* beryllium telluride (100) deposited on Ba2OTe (001): r2SCAN+rVV10 with HSE06 band edges valence offset (film less substrate) 1.33 eV, conduction offset (film less substrate) 1.29 eV
* ferroelectric orthorhombic zirconia (110) deposited on indium phosphide (110): r2SCAN+rVV10 with HSE06 band edges valence offset (film less substrate) -2.86 eV, conduction offset (film less substrate) 1.26 eV
* P31c Si3N4(10-10) on Fd-3m Ge(110): r2SCAN+rVV10 with HSE06 band edges valence offset (film less substrate) -2.10 eV, conduction offset (film less substrate) 3.37 eV
* calcium tungstate (001) deposited on Bi2Te2Se (0001): r2SCAN+rVV10 with HSE06 band edges valence offset (film less substrate) -3.00 eV
* YNiSb (110) deposited on zinc metastannate (11-20): r2SCAN+rVV10 with HSE06 band edges valence offset (film less substrate) 3.57 eV, conduction offset (film less substrate) 0.828 eV
* lanthanum gallate (001) deposited on gallium antimonide (110): r2SCAN+rVV10 with HSE06 band edges valence offset (film less substrate) -3.71 eV, conduction offset (film less substrate) 1.18 eV
* Zr3GeO8 (101) deposited on bismuth tantalate (010): r2SCAN+rVV10 with HSE06 band edges valence offset (film less substrate) -0.56 eV, conduction offset (film less substrate) 0.95 eV
* gadolinium oxide (110) deposited on gadolinium aluminate (001): r2SCAN+rVV10 with HSE06 band edges (remark: 4f levels left out) valence offset (film less substrate) 0.18 eV, conduction offset (film less substrate) -1.26 eV
* P-4m2 InGaSb2(100) [zincblende (110)] on F-43m ZnTe(110): HSE06 (remark: not checked against measurements) valence offset (film less substrate) 0.94 eV, conduction offset (film less substrate) -0.98 eV
* I41/amd NbBO4(110) on P-4m2 Si3Ge(210) [diamond structure (310)]: r2SCAN+rVV10 with HSE06 band edges valence offset (film less substrate) -3.55 eV, conduction offset (film less substrate) -0.0719 eV
* magnesium antimonide (0001) deposited on silicon carbide (110) [F-43m]: r2SCAN+rVV10 with HSE06 band edges valence offset (film less substrate) 1.02 eV, conduction offset (film less substrate) -0.685 eV
* sodium chloride (100) deposited on SmSF (001): r2SCAN+rVV10 with HSE06 band edges (remark: 4f levels left out) valence offset (film less substrate) -2.09 eV, conduction offset (film less substrate) 2.55 eV
* strontium orthotitanate (110) deposited on magnesium tetraboride (001): r2SCAN+rVV10 with HSE06 band edges valence offset (film less substrate) -3.78 eV, conduction offset (film less substrate) -0.918 eV
* AlGa3N4 (010) [wurtzite (11-20)] deposited on Ga2AsP (100) [zincblende (110)]: r2SCAN+rVV10 with HSE06 band edges valence offset (film less substrate) -1.70 eV, conduction offset (film less substrate) 0.27 eV
* indium arsenide (100) deposited on copper indium telluride (001), lattice match 2: r2SCAN+rVV10 (remark: not checked against measurements) valence offset (film less substrate) -0.76 eV, conduction offset (film less substrate) -1.02 eV
* bismuth telluride (0001) deposited on barium zinc oxysulfide (001): r2SCAN+rVV10 with HSE06 band edges valence offset (film less substrate) -0.306 eV, conduction offset (film less substrate) -3.42 eV